Computed values

r²SCAN+U predicts that MnHfV<sub>2</sub>O<sub>6</sub> in #1 has a ΔE<sub>f</sub> of -2.78 eV per atom.
r²SCAN with HSE06 band edges predicts that H on O's site in Si2ON2 in Cmc21 (in the growth that favours it most) (remark: further charges may be stable) has a formation energy with the Fermi level at midgap of 2.57 eV.
r²SCAN + SOC predicts that YMo<sub>2</sub>Fe<sub>2</sub> in #139 has a magnetic anisotropy constant K of -0.25 MJ/m³ and a magnetocrystalline anisotropy energy of -0.066 meV per magnetic atom.
r²SCAN+rVV10 shifted to the HSE06 gap gives K<sub>3</sub>Pm<sub>2</sub>TbSe<sub>6</sub> in #12 a n<sub>∞</sub> of 2.29, an ion-clamped dielectric constant of 5.25, a real part of the complex refractive index at 589 nm of 2.45, an optical birefringence (λ → ∞) of 0.135, an optical birefringence at 589 nm of 0.189 and a reciprocal dispersive power of 10.
HSE06 + SOC predicts that PdAg<sub>2</sub>S in #63 has a S (undoped, 300 K) of 2 uV/K, a S (undoped, 600 K) of 2 uV/K and a S (undoped, 900 K) of 0 uV/K.
revPBE0 predicts that ScGaN<sub>2</sub> in #166 (+2.4% uniaxial strain along [11-20]) has a calculated band gap E<sub>g</sub> of 3.32 eV.
r2SCAN meta-GGA predicts that Cu<sub>8</sub>Sn in #139 has an imaginary dielectric function ε<sub>2</sub> (interband only) at 0.5 eV of 102, an imaginary dielectric function ε<sub>2</sub> (interband only) at 0.75 eV of 47, an imaginary dielectric function ε<sub>2</sub> (interband only) at 1 eV of 19, an imaginary dielectric function ε<sub>2</sub> (interband only) at 1.25 eV of 9.1, an imaginary dielectric function ε<sub>2</sub> (interband only) at 1.5 eV of 5.2 and an imaginary dielectric function ε<sub>2</sub> (interband only) at 2 eV of 4.9.
r2SCAN meta-GGA gives NaLiBaGeS<sub>4</sub> in #82 an average volume of sodium atoms by Bader partitioning of 10.2 Å³, an average volume of lithium atoms by Bader partitioning of 3.8 Å³, an average volume of barium atoms by Bader partitioning of 27.3 Å³, an average volume of germanium atoms by Bader partitioning of 12.5 Å³ and an average volume of sulfur atoms by Bader partitioning of 33.9 Å³.
r2SCAN meta-GGA predicts that LaMg2Cu in Cmcm has an elastic constant C<sub>44</sub> of 26.2 GPa, an elastic constant C<sub>55</sub> of 47.5 GPa and an elastic constant C<sub>66</sub> of 32.4 GPa.
r²SCAN + SOC predicts that MgZnCo<sub>4</sub>S<sub>8</sub> in #216 has a spin-orbit-induced spin splitting in the valence band of 0.00 meV and a SOC-induced conduction-band spin splitting of 1 meV.
r²SCAN+rVV10 with HSE06 band edges gives I4/mcm TiSb2(112) on P63mc AlN(0001)A, fit 3 (remark: this method failed a lab check: a barrier's change between two metals on one substrate) a Φ<sub>Bn</sub> of 1.77 eV and a Φ<sub>Bp</sub> of 3.87 eV.
r²SCAN+rVV10 gives Cs<sub>2</sub>Mg<sub>2</sub>Te<sub>3</sub> in #12 an average volume of cesium atoms by Bader partitioning of 41.2 Å³, an average volume of magnesium atoms by Bader partitioning of 7.5 Å³ and an average volume of tellurium atoms by Bader partitioning of 59.3 Å³.
r²SCAN+rVV10 predicts that Nb(110) [Im-3m] grown on ZnTe(110) [F-43m] has a shortest interfacial contact distance of 2.63 angstrom and an interface dipole of 0.567 eV.
PET-OMat-S (machine-learned potential) predicts that LaCaNiCu in #38 has a volume per atom of 23.3 Å^3/atom.
r2SCAN meta-GGA gives HfRh2Au in P4/mmm a Hf 5d PDOS at E<sub>F</sub> (states/eV/Hf atom) of 0.17, a Rh 4d PDOS at E<sub>F</sub> (states/eV/Rh atom) of 0.99 and an Au 5d PDOS at E<sub>F</sub> (states/eV/Au atom) of 0.29.
HSE06 hybrid DFT predicts that Cu<sub>2</sub>ZrTe<sub>3</sub> in #12 (at 4 GPa) has a volume per atom of 23.6 Å^3/atom.